Computed values

[r2SCAN with spin–orbit coupling] SrMnF5 [C2/c, monoclinic]: orbital magnetic moment of manganese with spins along [−0.12 0 1] = -0.021 Bohr magnetons, orbital magnetic moment of manganese with spins along [1 0 0.23] = -0.009 Bohr magnetons
[r²SCAN] Rb2GeClBr3 [Immm], (100) surface, 5.2 Å film: conduction band minimum below the vacuum level = 2.6 eV
[r²SCAN] ScNi5Si2 [Immm, orthorhombic]: computed electronic band gap = 0.0 eV
[HSE] MgPd2Cu [Fm-3m, cubic] (remark: without LO-TO splitting): maximum zone-center phonon frequency (no LO-TO splitting) = 277 cm⁻¹
[r²SCAN] Hf2ZrCo [Pnma, orthorhombic]: hafnium 5d density of states at the Fermi energy per eV per hafnium atom = 1.15, zirconium 4d density of states at the Fermi energy per eV per zirconium atom = 1.16, cobalt 3d density of states at the Fermi energy per eV per cobalt atom = 0.68
[r2SCAN+rVV10] SiAsTe3 [R-3, rhombohedral], at 300 K: median vg of heat-carrying phonons along the κ_max direction = 1.6 km s⁻¹, median lifetime of phonons carrying heat along the best-conducting direction = 18 ps
[r²SCAN] RbCr2RhO8 [C2/m, monoclinic]: electron density-of-states effective mass = 3.2 mₑ, Nc at 300 K = 1.5e+20 per cm³, E_CB2 − E_CB1 = 0.42 eV, hole effective mass mh* = 2.6 mₑ, effective hole mass for density of states calculations = 10 mₑ, effective valence band density of states (300 K) = 7.9e+20 per cm³
[r2SCAN+rVV10 with HSE06 band edges] cubic HfO2(110)/monoclinic Nb2O5(100) heterojunction: VBM of the film relative to the substrate = -0.02 eV, CBM of the film relative to the substrate = 1.30 eV